First-principles data

Within at 0 K, r²SCAN+rVV10, NaLiV2Mo2O12 (R3) is found to have a largest component of the clamped Pockels tensor of 29.25 pm/V, a largest n³r at constant strain of 353.3 pm/V and a maximum clamped electro-optic figure of merit n³r/ε (ε along the field) of 20.46 pm/V.
CaNdAlO4 (I4mm) was studied in at 0 K, r²SCAN, where its largest component of the clamped Pockels tensor equals 3.06 pm/V, its maximum clamped n³r/ε (ε along the applied field) equals 1.52 pm/V and its clamped Pockels figure of merit n³r maximised over direction equals 24.4 pm/V.